Computed values

Q: What does HSE06 with spin-orbit coupling give for CaPd3O4 (No. 223)?
A: The Eg,dir − Eg (HSE06+SOC) is 0.00 eV and the spin–orbit lowering of the HSE06 gap Eg is 0.08 eV.